Calculated properties

cubic Ti2Sc2O7 (#227) by r²SCAN+rVV10 → cell volume 934.6 Å³, number of atoms in the cell 88
tetragonal Re4W2Ta (#107) by GGA-PBEsol → unit-cell volume 215.0 Å³, number of atoms in the cell 14, volume per atom 15.36 Å³
Ag (Fm-3m) by GFN1-xTB (tight binding) → unit-cell volume (4 atoms) 75.71 Å³, volume per atom 18.93 Å³
rhombohedral Ga (#166) by DFT-LDA → conventional cell volume (hexagonal axes) 760.5 Å³, number of atoms in the cell 36